{"compound": "cotunnite HfO₂", "space_group": "Pnma", "system": "sulfur on the oxygen site, on the 4c site with fractional coordinates (0.48, 0.25, 0.84)", "method": "r2SCAN with HSE06 band edges", "remark": "further charges may be stable", "ZPL position for electron capture by a center of charge +2 [eV]": 3.16, "reorganization energy for electron capture by the q = +2 defect [eV]": 2.70, "mean energy of the phonons coupled to electron capture by a center of charge +2 [meV]": 43, "lower bound on the HR factor for electron capture at charge +2": 62.1, "classical ΔE_b for nonradiative electron capture at charge +2 [eV]": 0.02}
{"compound": "BiHgN", "space_group": "P-1", "method": "r2SCAN+rVV10", "remark": "has imaginary modes; without LO-TO splitting", "highest optical phonon frequency at Γ [cm⁻¹]": 2378}
{"compound": "Fe3Ga2", "space_group": "R-3m", "method": "PBEsol+DMFT", "largest paramagnetic-state d-shell local moment at long times [μ_B]": 1.511, "largest instantaneous d-shell moment m_inst [μ_B]": 2.204, "mass enhancement factor": 3.854}
{"compound": "SnCl₄·8H₂O", "space_group": "C2/c", "method": "r2SCAN+rVV10", "effective hole mass 19° away from the [101] direction [mₑ]": 6.8, "hole effective mass along [010] [mₑ]": 14, "effective hole mass 4° away from the [101̄] direction [mₑ]": 15}
{"compound": "NpFr₂S₃", "space_group": "C2/c", "method": "r2SCAN+rVV10", "magnitude of the spin contribution to the neptunium magnetic moment in the presence of SOC [μ_B]": 2.66, "total spin magnetic moment with spin-orbit coupling [μB per formula unit]": 2.87}
{"compound": "CuAgS", "space_group": "Pnma", "method": "DFT (PBEsol)", "hole conductivity effective mass (directional harmonic mean) [mₑ]": 0.591}
{"compound": "Al₂Rb₂Si₃O₁₀", "space_group": "Fdd2", "method": "DFT (r2SCAN)", "remark": "signs depend on the cell's orientation", "ionic contribution to the electro-optic coefficient r33 [pm/V]": 1.51, "ionic contribution to the electro-optic coefficient r13 [pm/V]": 0.76, "ionic contribution to the electro-optic coefficient r23 [pm/V]": -0.61, "ionic contribution to the electro-optic coefficient r51 [pm/V]": 0.47, "ionic contribution to the electro-optic coefficient r42 [pm/V]": 0.04}
{"compound": "K₂RbFrCl₄", "space_group": "P2/m", "method": "DFT (PBEsol)", "VRH shear modulus G [GPa]": 8.24, "Young's modulus E in the Hill approximation [GPa]": 21.19, "median energy of optical transitions [eV]": 10.04, "Voigt-Reuss-Hill Poisson ratio ν_VRH": 0.287, "longitudinal sound velocity v_l (polycrystalline) [km/s]": 2.956}
{"compound": "ordered Sr₀.₅Ca₀.₅NiIn₂", "space_group": "Amm2", "method": "DFT (r2SCAN)", "ρ(300 K) [micro-ohm cm]": 20.0}
{"compound": "VSnCs₂Cl₆", "space_group": "Fm3̄m", "method": "r2SCAN+U+rVV10", "heat of formation [eV/atom]": -1.78}
{"compound": "AsS2", "space_group": "Pa-3", "method": "MS0", "remark": "doubtful: it includes the strain energy of another functional's geometry", "energy difference ΔE with respect to the C2/m phase [meV atom⁻¹]": 341.6}
{"compound": "NaSrRuO4", "space_group": "I4mm", "method": "DFT (r2SCAN)", "spacing between the uppermost valence band and the next one of like spin [eV]": 0.00}
{"compound": "Pt₂NiCo", "space_group": "P6̄m2", "method": "DFT (r2SCAN)", "mean atomic volume [Å³/atom]": 13.4}
{"compound": "La4FeSn", "space_group": "Immm", "method": "DFT (r2SCAN)", "La 5d partial density of states at the Fermi level per eV per La atom": 0.90, "La 4f partial density of states at the Fermi level per eV per La atom": 0.097, "Fe 3d partial density of states at the Fermi level per eV per Fe atom": 0.40, "Sn 5s partial density of states at the Fermi level per eV per Sn atom": 0.030, "Sn 5p partial density of states at the Fermi level per eV per Sn atom": 0.17}
{"compound": "Ga₅Co", "space_group": "I4/mcm", "method": "DFT (r2SCAN)", "mean imaginary part of the interband dielectric function from 800 to 2500 nm": 30}
{"compound": "K2PuPd3H12", "space_group": "R-3m", "method": "DFT (r2SCAN)", "magnitude of the spin contribution to the plutonium magnetic moment in the presence of SOC [μ_B]": 4.20, "total spin magnetic moment with spin-orbit coupling [μB per formula unit]": 5.22}
{"compound": "Hf₂CSe", "space_group": "P6₃/mmc", "method": "r2SCAN+rVV10", "shear modulus μ [GPa]": 123, "elastic modulus (E) [GPa]": 297}
{"compound": "Ca3Nb4O12F2", "space_group": "R-3m", "method": "DFT (r2SCAN)", "NN Nb–O separation [angstrom]": 1.97, "NN Ca–F separation [angstrom]": 2.20}
{"compound": "Rh₂O₃", "space_group": "R3̄c", "system": "geometry optimized with r2SCAN", "method": "G0W0@r2SCAN, plus r2SCAN's shift by spin-orbit coupling", "calculated minimum direct band gap [eV]": 1.79, "experiment": "Rh2O3 (III, Pbca): band gap 1.2 eV"}
{"compound": "Ir₃Ru₂La₈", "space_group": "C2/m", "method": "DFT (r2SCAN)", "density of states at the Fermi energy [per eV per atom]": 0.53}
{"compound": "CrMgBaF₇", "space_group": "P2₁/c", "method": "r2SCAN+U", "Ba-site V_zz [×10²¹ V/m²]": 5.10, "asymmetry parameter of the electric field gradient at Ba": 0.82, "Ba quadrupolar coupling magnitude [MHz]": 29.1, "highest pure quadrupole resonance frequency of barium [MHz]": 16.1, "Mg-site V_zz [×10²¹ V/m²]": -1.30, "asymmetry parameter of the electric field gradient at Mg": 0.13}
{"compound": "58.9SiO₂-22.1TiO₂-13.7CaO-5.3B₂O₃ glass (mol%)", "method": "r2SCAN+rVV10", "remark": "a learned potential made the glass", "mass density [g/cc]": 2.601, "elastic modulus (E) [GPa]": 63.752, "mean coordination of the cations": 4.372, "mean bond length ⟨d⟩ [angstrom]": 1.809, "ΔE_form [eV/atom]": -3.034}
{"compound": "Ni₆SiGa", "space_group": "P4/mmm", "method": "DFT (PBEsol)", "heat of formation [eV/atom]": -0.42}
{"compound": "PbTl₂Ca₇N₂", "space_group": "Cmmm", "method": "DFT (r2SCAN)", "mean atomic volume [Å³/atom]": 24.5}
{"compound": "ordered K₀.₅Li₀.₅BeAs", "space_group": "P3̄m1", "method": "DFT (r2SCAN)", "distance to the convex hull [meV atom⁻¹]": 25, "atomization energy per atom [eV/atom]": 3.17, "ρ [g/cc]": 3.14}
{"compound": "C9H12Cl2CuN4", "space_group": "P-1", "method": "r2SCAN+rVV10", "effective hole mass 19° away from the [11̄1̄] direction [mₑ]": 7.3, "effective hole mass 11° away from the [111̄] direction [mₑ]": 16, "effective hole mass 11° away from the [101] direction [mₑ]": 32}
{"compound": "Pt₂NiSi₄", "space_group": "R3̄m", "method": "DFT (r2SCAN)", "NN Ni–Si separation [angstrom]": 2.38, "NN Pt–Si separation [angstrom]": 2.38}
{"compound": "Pt₂YLa", "space_group": "Amm2", "system": "(001) in-plane biaxial strain of +1.6%", "method": "DFT (r2SCAN)", "softest optical mode frequency at q = 0 (negative if unstable) [cm⁻¹]": 62.56}
{"compound": "ordered Sc₀.₂Al₀.₈N", "space_group": "I4̄m2", "method": "DFT (PBEsol)", "average electron effective mass [mₑ]": 0.45}
{"compound": "Bi2WO6", "space_group": "P42/mnm", "system": "electrons", "method": "r2SCAN with spin–orbit coupling", "S at carrier concentration 1e+18 cm⁻³ and T = 900 K [uV/K]": -642, "S at carrier concentration 1e+19 cm⁻³ and T = 900 K [uV/K]": -445, "S at carrier concentration 1e+20 cm⁻³ and T = 900 K [uV/K]": -254, "S at carrier concentration 1e+21 cm⁻³ and T = 900 K [uV/K]": -105}
{"compound": "ordered PbZr₀.₂₅Ti₀.₇₅O₃", "space_group": "I4mm", "system": "aluminum on the titanium site, 4b (0, 0.5, 0.27)", "method": "r2SCAN with HSE06 band edges", "remark": "further charges may be stable", "emission FWHM at 300 K for electron capture in charge state 0 [eV]": 0.58}
{"compound": "Pt₄RhRu₄", "space_group": "I4/mmm", "method": "DFT (r2SCAN)", "Ru 4d partial density of states at the Fermi level per eV per Ru atom": 1.16, "Rh 4d partial density of states at the Fermi level per eV per Rh atom": 1.05, "Pt 5d partial density of states at the Fermi level per eV per Pt atom": 0.51}